| crystal | symmetry | functional | result |
|---|---|---|---|
| Ba4Sr intermetallic | R-3m | r²SCAN | ΔE_hull 1 meV per atom; cohesion energy 2.01 eV atom⁻¹; electronic DOS g(E_F) 0.76 per eV per atom; bare Sommerfeld coefficient 8.90 mJ/(mol K²); crystal density 3.23 g/cm^3 |
| SrMgAuZn2 | Imm2 | r²SCAN | ΔE_hull 50 meV per atom; cohesion energy 2.39 eV atom⁻¹; electronic DOS g(E_F) 0.51 per eV per atom; bare Sommerfeld coefficient 6.00 mJ/(mol K²); crystal density 6.65 g/cm^3; SOC-corrected formation energy -0.424 eV atom⁻¹ |
| V3RuIr2 | P4/mmm | r²SCAN | ΔE_hull 86 meV per atom; cohesion energy 6.19 eV atom⁻¹; electronic DOS g(E_F) 0.86 per eV per atom; bare Sommerfeld coefficient 12.18 mJ/(mol K²); crystal density 12.94 g/cm^3; SOC-corrected formation energy -0.429 eV atom⁻¹ |
| La4CoNi2 | C2/m | r²SCAN | ΔE_hull 83 meV per atom; cohesion energy 4.35 eV atom⁻¹; electronic DOS g(E_F) 0.68 per eV per atom; bare Sommerfeld coefficient 11.13 mJ/(mol K²); crystal density 6.68 g/cm^3 |
| hafnium ruthenium silicide Hf6RuSi2 | P-62m | r²SCAN | ΔE_hull 161 meV per atom; cohesion energy 6.54 eV atom⁻¹; electronic DOS g(E_F) 1.00 per eV per atom; bare Sommerfeld coefficient 21.24 mJ/(mol K²); crystal density 11.94 g/cm^3; SOC-corrected formation energy -0.562 eV atom⁻¹ |
| FeAu3 | P4/mmm | r²SCAN | ΔE_hull 38 meV per atom; cohesion energy 3.70 eV atom⁻¹; electronic DOS g(E_F) 0.47 per eV per atom; bare Sommerfeld coefficient 4.44 mJ/(mol K²); crystal density 16.39 g/cm^3; SOC-corrected formation energy 0.028 eV atom⁻¹ |
| cesium cadmium bromide Cs3CdBr6 | Cmc2_1 | r2SCAN+rVV10 | ΔE_hull 95 meV per atom; cohesion energy 2.75 eV atom⁻¹; electronic DOS g(E_F) 0.05 per eV per atom; bare Sommerfeld coefficient 1.1 mJ/(mol K²); crystal density 3.77 g/cm^3 |
| copper zinc iridium oxide CuZn2IrO6 | P2_1/c | r2SCAN+U | ΔE_hull 61 meV per atom; electronic DOS g(E_F) 0.06 per eV per atom; bare Sommerfeld coefficient 1.4 mJ/(mol K²); crystal density 7.62 g/cm^3; SOC-corrected formation energy -1.126 eV atom⁻¹ |
| strontium calcium silicide SrCa2Si6 | C2/m | r²SCAN | ΔE_hull 18 meV per atom; cohesion energy 4.18 eV atom⁻¹; electronic DOS g(E_F) 0.16 per eV per atom; bare Sommerfeld coefficient 3.42 mJ/(mol K²); crystal density 2.80 g/cm^3 |
| YNiIr2Si2 | Imma | r²SCAN | ΔE_hull 24 meV per atom; cohesion energy 6.37 eV atom⁻¹; electronic DOS g(E_F) 0.31 per eV per atom; bare Sommerfeld coefficient 4.44 mJ/(mol K²); crystal density 10.76 g/cm^3; SOC-corrected formation energy -0.959 eV atom⁻¹ |
| Au6ZnAl intermetallic | P-6m2 | r²SCAN | ΔE_hull 40 meV per atom; cohesion energy 3.36 eV atom⁻¹; electronic DOS g(E_F) 0.29 per eV per atom; bare Sommerfeld coefficient 5.44 mJ/(mol K²); crystal density 15.86 g/cm^3; SOC-corrected formation energy -0.173 eV atom⁻¹ |
| CaYAu2 intermetallic | Amm2 | r²SCAN | ΔE_hull 23 meV per atom; cohesion energy 4.14 eV atom⁻¹; electronic DOS g(E_F) 0.51 per eV per atom; bare Sommerfeld coefficient 4.84 mJ/(mol K²); crystal density 8.95 g/cm^3; SOC-corrected formation energy -0.909 eV atom⁻¹ |